First-principles data

Formula  Space group  Theory  Remark  Result
alpha-LiBi  -  r2SCAN meta-GGA  -  cell volume (2 atoms) 47.80 Å³; volume per atom 23.90 Å³
KLiInCl₅  C2/c  r2SCAN+rVV10  -  conventional cell volume (Z = 4) 836.5 Å³
rutile HfO₂  -  r2SCAN meta-GGA  doubtful: two programs disagree under PBEsol  volume of the unit cell (Z = 2) 74.38 Å³
Li3N  P6/mmm  DFT (PBEsol)  -  cell volume (4 atoms) 43.42 Å³